{"compound": "monoclinic ZrO2", "space_group": "P21/c", "system": "Nb on Zr's site next to Si on Zr's site", "method": "r2SCAN", "E_bind (Nb_Zr⁺¹ + Si_Zr⁺¹ ⇌ (Nb_Zr-Si_Zr)⁺², positive means attraction) [eV]": 0.20, "E_bind (Nb_Zr⁺¹ + Si_Zr⁰ ⇌ (Nb_Zr-Si_Zr)⁺¹, positive means attraction) [eV]": 0.36, "E_bind (Nb_Zr⁰ + Si_Zr⁰ ⇌ (Nb_Zr-Si_Zr)⁰, positive means attraction) [eV]": 0.11, "E_bind (Nb_Zr⁻¹ + Si_Zr⁰ ⇌ (Nb_Zr-Si_Zr)⁻¹, positive means attraction) [eV]": 0.09}